When YPSe<sub>4</sub> (P-1) is calculated with rVV10 (remark: doubtful), the hole eff. mass (directional harmonic avg.) is 1.137 m0.